First-principles data

Task: estimate the r²SCAN+rVV10 result for AgIn₂AsS₂ (I-4m2).
Answer: total magnetic moment per formula unit 0.00 μB